* yellow TlI(111) surface, I-terminated, with Tl beneath, from the bulk band edges: HSE06 surface electron affinity χ 3.26 eV; vs experiment: TlI (Cmcm): surface electron affinity 3 eV
* Hf3RhPd2Al3 (P-62m): r2SCAN stiffness matrix element C11 187 GPa, stiffness matrix element C12 154 GPa, stiffness matrix element C13 128 GPa, stiffness matrix element C33 216 GPa, stiffness matrix element C44 75.2 GPa
* YTaSi (#129): r2SCAN magnetization 0.12 T, spin polarisation P(EF) 23 %
* CoAgNi₄Ga₂ (#139): HSE06 calculated bandgap energy 0.00 eV
* Ba2TaO3N (Cmcm): r2SCAN+SOC intrinsic thermopower at 900 K with a scattering rate proportional to the density of states -514 uV/K
* ordered Cs₀.₅K₁.₅AgSb (#6): r2SCAN+rVV10 b-axis electron effective mass 0.21 mₑ, me* along [101̄] 0.57 mₑ, me* at 8° from [101] 0.63 mₑ
* Ca₃Fe₂Si₄O₁₄ (#15): r2SCAN+U first-neighbor distance r(Si–O) 1.60 angstrom, first-neighbor distance r(Fe–O) 1.88 angstrom, first-neighbor distance r(Ca–O) 2.23 angstrom
* Bi₂ZnO₄ (#12): r2SCAN+rVV10 (remark: elastically unstable) stiffness matrix element C46 -2.8 GPa
* Bi2Sb (I4/mmm), (101) surface: r2SCAN+rVV10 vacuum work function 4.15 eV
* TiSiTa2C4 (P2/m): r2SCAN atomic volume 10.2 Å³ per atom
* BaCaPb (#129): N12 bulk modulus 23 GPa
* NiPt₂Ag (#160): r2SCAN+SOC spin contribution to the magnetization 0.26 T